Crystal & Symmetry & System & Method & Remark & Result \\
\hline
AlSe2 & P1, no. 1 & on the lattice of GaSe2 & DFT-PBEsol & doubtful: this method may have relaxed the cell to another structure than the given one & shear modulus (VRH average) 18.53 GPa; modulus of elasticity (Hill average) 45.00 GPa \\
ZrPbS3 & Pm-3m, no. 221 & - & MACE-MPA-0 (machine-learned potential) & - & shear modulus (VRH average) 23.10 GPa; modulus of elasticity (Hill average) 62.05 GPa; C11 119.5 GPa; C12 38.99 GPa; C44 15.65 GPa; ν (Hill average) 0.343 \\
ordered Cd0.5Zn0.5S0.75Te0.25 & R3m, no. 160 & - & SG4 & - & shear modulus (VRH average) 17.20 GPa; modulus of elasticity (Hill average) 47.00 GPa; C11 84.04 GPa; C12 43.49 GPa; C13 40.56 GPa; C33 112.2 GPa \\
Ti2PbSrO6 & Pmm2, no. 25 & - & DFT-PBEsol & - & shear modulus (VRH average) 72.08 GPa; modulus of elasticity (Hill average) 180.9 GPa; ν (Hill average) 0.255; aggregate compressional wave velocity VP 5.736 km/s; transverse sound velocity vt of the polycrystalline aggregate 3.289 km/s \\
SnInAgTeSe3 & P1, no. 1 & - & DFT-PBEsol & - & shear modulus (VRH average) 14.61 GPa; modulus of elasticity (Hill average) 37.54 GPa; highest Γ-point phonon frequency of the simulation cell 221.5 cm^-1; mixing energy relative to AgInSnTe4 and AgInSnSe4 in the I-4 structure 3.799 meV per atom; ν (Hill average) 0.284; aggregate compressional wave velocity VP 2.888 km/s \\
ordered RbSr0.5Ca0.5As & P-4m2, no. 115 & - & PET-OMat-S (machine-learned potential) & - & shear modulus (VRH average) 9.10 GPa; modulus of elasticity (Hill average) 23.52 GPa; C11 36.88 GPa; C12 5.95 GPa; C13 13.16 GPa; C33 31.87 GPa \\
Ti2Zr3Zn & P4/mmm, no. 123 & - & PET-OMat-S (machine-learned potential) & - & shear modulus (VRH average) 25.34 GPa; modulus of elasticity (Hill average) 69.51 GPa; C11 127.1 GPa; C12 57.10 GPa; C13 86.05 GPa; C33 98.75 GPa \\
ZnPd2Sr & R-3m, no. 166 & - & MACE-MPA-0 (machine-learned potential) & - & shear modulus (VRH average) 24.19 GPa; modulus of elasticity (Hill average) 62.65 GPa; C11 108.5 GPa; C12 43.33 GPa; C13 24.72 GPa; C33 71.65 GPa \\
Ru2BiKO6 & P4/mmm, no. 123 & - & SevenNet-l3i5 (machine-learned potential) & - & shear modulus (VRH average) 46.84 GPa; modulus of elasticity (Hill average) 129.3 GPa; C11 237.4 GPa; C12 124.6 GPa; C13 160.9 GPa; C33 277.6 GPa \\
PtCo3Ni & R3m & - & EAM (force field) & - & shear modulus (VRH average) 57.69 GPa; modulus of elasticity (Hill average) 156.5 GPa; C11 277.9 GPa; C12 144.7 GPa; C13 123.9 GPa; C33 294.9 GPa \\
GaInCuNaTe4 & I-4, no. 82 & - & PET-OMAD-S (machine-learned potential) & - & shear modulus (VRH average) 8.00 GPa; modulus of elasticity (Hill average) 22.36 GPa; C11 47.25 GPa; C12 33.00 GPa; C13 31.60 GPa; C33 40.56 GPa \\
Zn4Hg3Te7 & Cm, no. 8 & - & DFT-PBEsol & - & shear modulus (VRH average) 18.93 GPa; modulus of elasticity (Hill average) 49.96 GPa; ν (Hill average) 0.320 \\